Calculated properties

## AlBP₂ [P4̄m2]
WC results
remark: doubtful: the cell and its end members may not have kept one structure
formation energy referenced to the F4̄3m phases of BP and AlP: 260.1 meV per atom